Simulation summary

| Crystal | Symmetry | Method | Result |
|---|---|---|---|
| KScS2 | R-3m | HSE06 | conventional cell volume (hexagonal axes) 276.7 Å³; number of formula units Z 3 |
| MgCu2-type Pd2Ba | - | r2SCAN | conventional cell volume 514.6 Å³; number of atoms in the cell 24 |
| AuRhZr2 | P4/mmm, No. 123 | PBEsol | conventional cell volume 71.53 Å³; number of atoms in the cell 4; volume per atom 17.88 Å³ |
| CsGeCl3 | R3m | PBEsol | conventional cell volume (hexagonal axes, 15 atoms) 434.2 Å³ |
| Cu3Se2 | R32, No. 155 | r2SCAN | conventional cell volume (hexagonal axes, 15 atoms) 252.1 Å³ |
| CdMg7S5Se3 | P3m1 | PET-OMat-S (machine-learned potential) | conventional cell volume 398.2 Å³; number of formula units Z 1 |
| ZnCuPdLa | R3m, No. 160 | PBEsol | conventional cell volume (hexagonal axes, Z = 3) 232.7 Å³ |
| Lu4NO3 | Pm-3m | OFR2 | conventional cell volume (Z = 1) 101.4 Å³; volume per atom 12.68 Å³ |
| W10Ti3C13 | R-3m, No. 166 | r2SCAN | conventional cell volume (hexagonal axes, Z = 3) 801.8 Å³ |
| Pb2FeC6P6 | P-3, No. 147 | r²SCAN+rVV10 | conventional cell volume (15 atoms) 334.0 Å³ |
| PdAg2Sr | Cmcm, No. 63 | PBEsol | conventional cell volume (16 atoms) 341.4 Å³ |
| NaLiCu2Se2 | Immm | r2SCAN | conventional cell volume 617.6 Å³; number of atoms in the cell 24; volume per atom 25.74 Å³ |